Computed values

PbCuOF (space group P4/nmm) was studied in DFT (PBE), where its conventional cell volume (Z = 2) equals 118.1 Å³ and its volume per atom equals 14.76 Å³.
La5Sn3Se (space group P63/mcm) was studied in DFT-LDA, where its cell volume V (18 atoms) equals 536.0 Å³.